DFT results

Task: estimate the r2SCAN meta-GGA result for the (100) Ca3AlO surface in Pm-3m, no. 221 (outermost layer Ca2O, subsurface CaAl).
Answer: E_vac − EF 2.58 eV

Q: What does r2SCAN meta-GGA give for Ce2CmO6 in P-3m1, no. 164?
A: The ωp is 1.16 eV, the r.m.s. Fermi speed is 1.94 ×10⁵ m/s, the ρλ is 76.7 ×10⁻¹⁶ Ω m², the lowest Drude plasma frequency is 0.13 eV, the plasma frequency along the direction where it is highest is 1.42 eV and the figure of merit ρλ along the optimal transport axis is 51.5 ×10⁻¹⁶ Ω m².

Task: estimate the r2SCAN+rVV10 result for Na3Y2BiSe6 in C2/m, no. 12.
Answer: Y–Se nearest-neighbor distance 2.87 Å, Bi–Se nearest-neighbor distance 2.93 Å and Na–Se nearest-neighbor distance 2.97 Å

Q: What does r2SCAN meta-GGA give for Fr2KCdF6 in Fm-3m?
A: The mean-field ordering temperature is 392 K, the Weiss temperature is 378 K and the magnon bandwidth W is 2060 meV.

Task: estimate the r2SCAN meta-GGA result for FeIr7 in Fm-3m, no. 225 (at 10 GPa) (remark: not the ground state).
Answer: spin polarization around the Fermi energy 0.23 % and maximum spin magnetic moment on a single atom 3.460 Bohr magnetons

Task: estimate the r2SCAN meta-GGA result for TiGaGe in Cmcm, no. 63.
Answer: shortest Ga–Ga distance 2.60 Å and Ti–Ge nearest-neighbor distance 2.63 Å

Q: What does r2SCAN meta-GGA give for YPtSi in I41md, no. 109?
A: The Y 4d orbital occupancy per atom is 1.9, the band center ε_4d − EF of occupied Y states is -2.70 eV, the Pt 5d orbital occupancy per atom is 9.0, the band center ε_5d − EF of occupied Pt states is -4.04 eV, the Si 3p orbital occupancy per atom is 3.1 and the band center ε_3p − EF of occupied Si states is -3.19 eV.

Q: What does r2SCAN meta-GGA give for Zr5O2 in C2/c, no. 15?
A: The r2SCAN electron-phonon resistivity at 300 K in the lowest-resistivity direction is 57.37 uOhm cm.